{"formula": "Ca2Fe2Ge2C", "sg": "C2/m", "xc": "PET-OMat-S (machine-learned potential)", "cell volume V [Å³]": 237.1, "number of formula units Z": 2, "volume per atom [Å³]": 16.94}